Computed values

When O7Rh2Sr2 (Fd-3m) is calculated with DFT-r2SCAN, the mass density is 5.76 g/cc. We ran DFT-r2SCAN on magnesium dititanate (C2/c) and found that its C11 is 304 GPa, its C12 is 129 GPa, its C13 is 138 GPa, its C22 is 297 GPa, its C23 is 74.9 GPa and its C33 is 319 GPa. We ran r2SCAN + SOC on Rb2POF5 (I4mm) and found that its spin splitting of the valence band is 0.00 meV and its conduction-band spin splitting is 0.00 meV. We ran DFT-r2SCAN on SnY4Zn3 (R-3m) and found that its shortest Y–Zn distance is 2.95 Å and its shortest Y–Sn distance is 3.16 Å. When Nb4VCu5 (P4/mmm) is calculated with SevenNet-l3i5 (machine-learned potential), the lowest ω_opt(Γ) (< 0 if imaginary) is 55.42 cm^-1. We ran DFT-r2SCAN on a (01-12)-oriented surface of magnesium monosulfide (R3m) (terminated by half a layer of Mg over S, Mg and S, from the bulk band edges) and found that its VBM depth below vacuum is 6.8 eV. When InPdSr2 (R3m) is calculated with r2SCAN+rVV10, the V_zz at the Pd nucleus is 7.26 ×10²¹ V/m², the EFG asymmetry (Pd) is 0.00, the magnitude of e²qQ/h at the Pd site is 116 MHz, the highest NQR transition frequency for Pd is 34.8 MHz, the V_zz at the In nucleus is 14.3 ×10²¹ V/m² and the EFG asymmetry (In) is 0.00. We ran DFT-r2SCAN on Ba2O4Rh (I4_1/acd) and found that its V_zz at the Ba nucleus is 1.79 ×10²¹ V/m², its EFG asymmetry (Ba) is 0.62, its magnitude of e²qQ/h at the Ba site is 10.2 MHz, its highest NQR transition frequency for Ba is 5.43 MHz, its V_zz at the Rh nucleus is -5.77 ×10²¹ V/m² and its EFG asymmetry (Rh) is 0.00. We ran DFT-r2SCAN on La2RuPdC (P4/mmm) and found that its shear modulus μ is 32.5 GPa, its tensile modulus is 88.1 GPa, its transverse contraction ratio is 0.36, its mass density is 7.61 g/cc, its inverse volume compressibility is 98.0 GPa and its universal anisotropy is 7.7. We ran DFT-r2SCAN on CoGe2IrMg2 (Ibam) and found that its unscreened plasma frequency is 3.06 eV, its √⟨v_F²⟩ is 3.64 ×10⁵ m/s, its resistivity–mean free path product (ρλ) is 20.6 ×10⁻¹⁶ Ω m², its minimum plasma energy ħω_p is 2.68 eV, its largest principal plasma frequency is 3.49 eV and its electrical resistivity times electron mean free path (ρ·λ) for transport along the best axis is 15.8 ×10⁻¹⁶ Ω m². We ran DFT-r2SCAN on GaNbY (P4/nmm) and found that its shear modulus μ is 37.9 GPa, its tensile modulus is 99.5 GPa, its transverse contraction ratio is 0.31, its mass density is 6.37 g/cc, its inverse volume compressibility is 87.2 GPa and its universal anisotropy is 5.6. When AlAs2Ga3P2 (Fmm2) (under +3.6% shear between [010] and [001]) is calculated with DFT-r2SCAN, the lowest ω_opt(Γ) (< 0 if imaginary) is 98.61 cm^-1, the direction-averaged optical dielectric constant is 9.635 and the directionally averaged long-wavelength refractive index is 3.104. When Ba4Pd2Au (R-3m) is calculated with DFT-r2SCAN, the cell volume per atom is 34 Å^3/atom. We ran DFT-r2SCAN on C2SbSc4Se (P-6m2) and found that its cell volume per atom is 17 Å^3/atom. When S6Sc3U (P2_1/m) is calculated with DFT-r2SCAN, the hull distance is 18 meV per atom, the crystal binding energy relative to isolated atoms is 5.66 eV atom⁻¹, the mass density is 4.56 g/cc and the heat of formation with spin-orbit effects included is -2.119 eV atom⁻¹. We ran DFT-HSE06 on CuLiO2 (R-3m) and found that its calculated direct band gap is 2.76 eV, its mass density is 5.00 g/cc and its energy above the convex hull of competing phases is 54 meV per atom.